Simulation summary

compound, space group, functional, result
rhombohedral In2Ga3AsBi4, #160, r2SCAN, unit cell volume (hexagonal axes) 977.3 Å³; number of formula units Z 3; volume per atom 32.58 Å³
CaRu2C2, I4/mmm, PET-OMat-S (machine-learned potential), volume of the conventional unit cell 144.8 Å³; number of atoms in the cell 10; volume per atom 14.48 Å³
CaGeAsBr3, P3m1, r2SCAN+rVV10, conventional cell volume (6 atoms) 176.9 Å³; volume per atom 29.49 Å³
Hf8C5, R-3m, r2SCAN, "cell volume (hexagonal axes, 39 atoms) 593.6 Å³"
monoclinic Hf2ZrS6 (hafnium zirconium sulfide), #12, PET-OMat-S+D3(BJ) (machine-learned potential), cell volume V (Z = 2) 388.9 Å³; volume per atom 21.60 Å³
Zr2C, R-3m, PBEsol, "volume of the unit cell (hexagonal axes, Z = 3) 151.1 Å³"
cubic intermetallic TiVRuSn, #216, r2SCAN, cell volume V 254.6 Å³; number of atoms in the cell 16; volume per atom 15.91 Å³
NiGe, P63/mmc, r2SCAN, unit cell volume (Z = 2) 55.04 Å³
tetragonal intermetallic Hf5Rh4Zn, #123, PBEsol, unit cell volume (10 atoms) 169.7 Å³
monoclinic ZrPt7Si8 (zirconium platinum silicide), #6, MACE-MPA-0 (machine-learned potential), unit cell volume (16 atoms) 252.0 Å³
L10 PtZn, #123, PBE, unit cell volume (Z = 1) 29.34 Å³
trigonal HfNb2C3 (hafnium niobium carbide), #164, r2SCAN, unit cell volume (Z = 1) 69.80 Å³
triclinic C18H14Br4N2O6, #2, r2SCAN+rVV10, volume of the conventional unit cell 491.9 Å³; number of formula units Z 1; volume per atom 11.18 Å³
monoclinic Cs4P2O7, #5, r2SCAN, volume of the unit cell 528.6 Å³; number of atoms in the cell 26; volume per atom 20.33 Å³
tetragonal CuAuInAlTe4, #82, r2SCAN, unit cell volume (Z = 2) 481.6 Å³
orthorhombic AlPS4, #16, r2SCAN+rVV10, cell volume V (Z = 2) 302.6 Å³; volume per atom 25.22 Å³